{"formula": "Zr2Y2O2N2I3F", "sg": "Pmmn", "xc": "an optimally tuned hybrid (PBE-based, with a spin-orbit correction)", "calculated lowest direct band gap minus fundamental band gap from the optimally tuned hybrid [eV]": 0.00}